Calculations on BaPr2PdO5 (P4/mbm) with r²SCAN yield a cell volume V (Z = 2) of 275.6 Å³.
With PET-OMAD-S+D3(BJ) (machine-learned potential), we obtain for 1T-hafnium(IV) sulfide (P-3m1) a cell volume V (3 atoms) of 60.76 Å³ and a volume per atom of 20.25 Å³.
Calculations on TiHfCN (P4/mmm) with r²SCAN yield a cell volume V of 43.92 Å³ and a number of formula units Z of 1.
With revPBE, we obtain for LaAl4 (I4/mmm) a cell volume V of 215.4 Å³ and a number of atoms in the cell of 10.
With r²SCAN+rVV10, we obtain for ZnInGaTeS3 (P2/m) a cell volume V of 335.7 Å³ and a number of atoms in the cell of 14.
With rev-vdW-DF2, we obtain for Mo3TiS8 (P-6m2) a cell volume V (12 atoms) of 217.9 Å³ and a volume per atom of 18.16 Å³.
Calculations on Rb2InAsBr6 (R-3) with SCAN yield a cell volume V (hexagonal axes) of 1056 Å³ and a number of atoms in the cell of 30.
With r²SCAN, we obtain for ScPdNiGa (P6_3mc) a cell volume V (8 atoms) of 125.2 Å³.
Calculations on In3Cu5O4 (P2) with r²SCAN yield a cell volume V of 197.7 Å³ and a number of atoms in the cell of 12.
With revPBE, we obtain for CdHgSSe (R3m) a cell volume V (hexagonal axes) of 341.1 Å³, a number of formula units Z of 3 and a volume per atom of 28.43 Å³.
Calculations on MgSiN2 (magnesium silicon nitride) (Cm) with r²SCAN yield a cell volume V (16 atoms) of 169.7 Å³.
With HSE06, we obtain for Pt2Co3 (R-3m) a cell volume V (hexagonal axes) of 205.3 Å³, a number of formula units Z of 3 and a volume per atom of 13.69 Å³.
With HSE06, we obtain for Ta5V4Mo (Cm) a cell volume V (Z = 2) of 317.0 Å³.
Calculations on rock-salt TaC (Fm-3m) with GGA-PBEsol yield a cell volume V of 87.72 Å³ and a number of formula units Z of 4.
With SevenNet-0 (machine-learned potential), we obtain for Ga2AlP3 (Cc) a cell volume V (Z = 4) of 501.2 Å³.
Calculations on TaReOsAl (F-43m) with r²SCAN yield a cell volume V of 240.8 Å³ and a number of atoms in the cell of 16.
With BEEF-vdW, we obtain for IrCu2Al4 (Cmmm) a cell volume V (Z = 2) of 206.9 Å³ and a volume per atom of 14.78 Å³.
Calculations on CoBiO3 (Pm-3m) with LDA (remark: doubtful) yield a cell volume V of 52.91 Å³, a number of formula units Z of 1 and a volume per atom of 10.58 Å³.
Calculations on Bi3SbSe3Te3 (R3m) with r²SCAN+D4 yield a cell volume V (hexagonal axes) of 947.0 Å³ and a number of atoms in the cell of 30.
With MACE-MPA-0 (machine-learned potential), we obtain for Fe3Ni3O8 (Imm2) a cell volume V (Z = 2) of 307.3 Å³.
Calculations on GeC (germanium carbide) (P4_2/mnm) with PET-OMAD-S (machine-learned potential) yield a cell volume V (8 atoms) of 99.90 Å³ and a volume per atom of 12.49 Å³.
Calculations on Ga3AlP4 (Pm) with MACE-MPA-0 (machine-learned potential) yield a cell volume V of 167.8 Å³, a number of formula units Z of 1 and a volume per atom of 20.97 Å³.
Calculations on wurtzite zinc telluride (P6_3mc) with GGA-PBE yield a cell volume V of 117.9 Å³ and a number of atoms in the cell of 4.
With r²SCAN, we obtain for Ir4CoAl5 (P4/mmm) a cell volume V (Z = 1) of 130.2 Å³.